| formula | symmetry | case | functional | result |
|---|---|---|---|---|
| BaCaV2O7 | Pnma | - | r2SCAN | mean Bader charge on barium atoms 1.69 e; mean Bader charge on calcium atoms 1.64 e; mean Bader charge on vanadium atoms 2.24 e; mean Bader charge on oxygen atoms -1.12 e |
| BaZrSeS2 | P4/mmm | - | r2SCAN+rVV10 | absolute value of the nuclear quadrupole coupling constant of zirconium 22.1 MHz; highest NQR transition frequency for Zr 6.62 MHz; electric field gradient Vzz at Se 3.24 ×10²¹ V/m²; asymmetry parameter η of the Se EFG tensor 0.00; electric field gradient Vzz at S -0.95 ×10²¹ V/m²; asymmetry parameter η of the S EFG tensor 0.77 |
| La2O2Te | I4/mmm | on the r2SCAN structure | G0W0 from r2SCAN | theoretical bandgap 3.26 eV |
| Ni₂WAl | P1̄ | - | r2SCAN | volumetric mass density 10.86 g/cc; decomposition energy (negative if stable) 70 meV/atom; total DOS at the Fermi energy 0.41 per eV per atom |
| monoclinic HfO2 | P21/c | Lu on Hf's site next to a vacancy of O | HSE06 | Eb (Fermi level at the host's own trapped hole's level, energy released on pairing) 0.25 eV; Eb (Fermi energy at mid-gap, energy released on pairing) 0.77 eV; Eb (Fermi energy at the conduction band edge, energy released on pairing) -0.32 eV; Eb (neutral defects, energy released on pairing) 4.03 eV |
| sinoite (Si₂N₂O) | - | P on the Si site paired with Al on the Si site | PBE0 | Eb (Al_{Si} (q = 0) + P_{Si} (q = +1) → (Al_{Si}–P_{Si}) (q = +1), energy released on pairing) 0.48 eV; Eb (Al_{Si} (q = -1) + P_{Si} (q = +1) → (Al_{Si}–P_{Si}) (q = 0), energy released on pairing) 1.05 eV; Eb (Al_{Si} (q = -1) + P_{Si} (q = -1) → (Al_{Si}–P_{Si}) (q = -2), energy released on pairing) -0.38 eV |
| Ti3V3Pd2 | R32 | - | r2SCAN | Ti 3d electron count per atom (filled states) 2.9; mean energy of the filled titanium 3d states measured from the Fermi level -1.58 eV; V 3d electron count per atom (filled states) 3.9; mean energy of the filled vanadium 3d states measured from the Fermi level -1.41 eV; Pd 4d electron count per atom (filled states) 9.1; mean energy of the filled palladium 4d states measured from the Fermi level -4.09 eV |
| BaPtSb₂ | Cmcm | - | r2SCAN+rVV10 | interband imaginary permittivity ε″ at 3 eV 10; interband imaginary permittivity ε″ at 5 eV 7.2 |